First-principles data

cinnabar-type HgSe (P3221), temperature: 300; derived from AMSET without the carriers' screening of phonons (r2SCAN's bands fitted to HSE06's, with spin-orbit coupling), and from the phonons' Boltzmann equation (r2SCAN+rVV10); peak n-type ZT at 600 K with the lattice thermal conductivity scaled from 300 K: 0.69